First-principles data

Crystal; Symmetry; Case; lab value; Theory; Result
rock-salt magnesium selenide; -; -; a = 5.45 Å (rock-salt, 298 K), density = 4.2 g/cm³ (rock salt); DFT (PBEsol); "a-axis length 5.448 Å; ρ_calc 4.242 g/cm3; average nearest-neighbor distance ⟨dNN⟩ 2.724 Å"
Si₂GeSn; P3m1, trigonal; Ga incorporated on the Si sublattice (Ga_Si) (next to 3 Si and 1 Sn), Ga doping level: 25%; -; DFT (PBE); "a-axis length 4.082 Å; cell length c 6.976 Å; mean dopant-site bond length (CN = 4) 2.516 Å; change in average atomic volume 1.705 %"